DFT results

r2SCAN run on Ti2RuNiAs2 (titanium ruthenium nickel arsenide) (I-42d) finished: unit cell volume = 380.1 Å³, number of atoms in the cell = 24
PET-OMat-S (machine-learned potential) run on Mo3Si4 (molybdenum silicide) (I4/mmm) finished: unit cell volume = 194.2 Å³, number of formula units Z = 2
PBE run on Tm2Cr3Ir9As7 (P-6) finished: unit cell volume (Z = 1) = 339.8 Å³
r2SCAN+rVV10 run on TiGeNbTe4 (P-1) finished: unit cell volume (Z = 4) = 737.0 Å³